Computed values

At the PET-OMat-S (machine-learned potential) level, tetragonal PtGe2 (space group No. 139) shows a cell volume of 104.3 Å³ and a number of atoms in the cell of 6.

At the DFT (PBEsol) level, monoclinic MoW4Nb (space group No. 12) shows a unit cell volume of 190.5 Å³ and a number of atoms in the cell of 12.

At the DFT (PBEsol) level, alpha-Ga4GeO8 shows a cell volume V of 284.7 Å³, a number of formula units Z of 2 and a volume per atom of 10.95 Å³.

According to DFT (PBE), trigonal NbRb2F6 (space group No. 164) has a unit cell volume (Z = 1) of 163.8 Å³ and a volume per atom of 18.20 Å³.

At the DFT (PBEsol) level, CaCo2O4 (space group Pnma) shows a unit cell volume of 256.7 Å³ and a number of formula units Z of 4.

At the r2SCAN+rVV10 level, tetragonal Sn5Ni25CsTe10 (space group No. 123) shows a unit cell volume of 713.4 Å³ and a number of formula units Z of 1.

According to r2SCAN meta-GGA, orthorhombic ScPmO3 (space group No. 62) has a unit cell volume of 255.8 Å³ and a number of atoms in the cell of 20.

According to r2SCAN+rVV10, tetragonal Na4OCl2 (space group No. 139) has a volume of the unit cell (Z = 2) of 265.4 Å³.